orthorhombic Ni1 Pd1 Rh1 Ti1 (Pmmm)
functional: r²SCAN
Re(ε) at 633 nm: 10
dielectric loss factor ε″ at 633 nm wavelength: 55

GaAlTe2 (P-6m2)
functional: r²SCAN + SOC
remark: The undoped crystal's own electrons and holes change the coefficient by 10 μV/K or more up to 10¹⁸ per cm³ at 900 K, and the second set's often at heavier doping and lower temperature too. Those values hang on the gap, and on giving electrons and holes the same relaxation time. r2SCAN usually makes a gap too narrow. HSE06 gives these bands a gap of 1.10 eV
σ_a/τ (undoped, 600 K): 0.0030 ×10¹⁸ per Ω m s
σ_a/τ (undoped, 900 K): 0.065 ×10¹⁸ per Ω m s
intrinsic c-axis conductivity normalised by the relaxation time τ at 600 K: 0.0047 ×10¹⁸ per Ω m s
intrinsic c-axis conductivity normalised by the relaxation time τ at 900 K: 0.089 ×10¹⁸ per Ω m s

trigonal Al1 Cu2 O4 Sc1 (P-3m1)
functional: r²SCAN
average on-site IFC (Cu): 168 N/m
average on-site IFC (Sc): 319 N/m
average on-site IFC (Al): 230 N/m
average on-site IFC (O): 243 N/m

hexagonal Co1 K6 S4 (P63mc)
functional: r²SCAN+rVV10
root-mean-square displacement of K along one axis at 298 K: 0.146 Å
root-mean-square displacement of Co along one axis at 298 K: 0.111 Å
root-mean-square displacement of S along one axis at 298 K: 0.124 Å

monoclinic F8 Mg1 Y2 (C2/m), electron carriers
functional: r²SCAN + SOC
maximum PF/τ at 300 K with a Seebeck coefficient of at least 100 μV/K in magnitude: 4.9 ×10¹⁰ W/(m K² s)

zircon LuVO4, native vanadium interstitial
functional: r²SCAN with HSE06 band edges
emission FWHM at 300 K for electron capture in charge state +3: 0.54 eV

tetragonal Ga1 O4 Sr2 (I4/mmm)
functional: GGA-PBEsol
remark: doubtful: the average over energy may be far from the value at the Fermi level itself, and can even change the other way
DOS within ~0.2 eV of E_F: 1.349 states/eV per atom

CO2-III (Cmce), at 4 GPa
functional: RS-DDH
calculated lowest direct bandgap: 12.17 eV

ilmenite-type KSbO3
functional: r²SCAN
incompressibility: 77 GPa

monoclinic Fe1 Ni4 Pd2 Pt1 (P2/m)
functional: r²SCAN
DOS within ~0.4 eV of E_F: 0.854 states/eV per atom
spin polarisation of the electronic states near the Fermi level: -63.34 %
largest on-site spin moment: 3.404 Bohr magnetons
E − E(Pmmm ordering): 1.481 meV atom⁻¹

cubic ordered Mg0.5Cd0.5Ag (Fm-3m)
functional: r²SCAN
4d-projected electron count per Ag site in the occupied bands: 9.9
Ag 4d-band center vs. E_F (occupied states): -5.26 eV
4d-projected electron count per Cd site in the occupied bands: 10
Cd 4d-band center vs. E_F (occupied states): -9.33 eV

H as an interstitial at the interface of C54-TiSi2(111) on Si(001), 1.12×10¹⁴ per cm²
functional: r²SCAN
remark: an idealized interface; this method failed its lab check
E_rel of an interstitial in bulk Si vs. the main interface site: 1.88 eV
energy of an interstitial at the interface relative to the main interface site: 0.00 eV
E(interstitial, bulk C54-TiSi2) − E(main interface site): 0.83 eV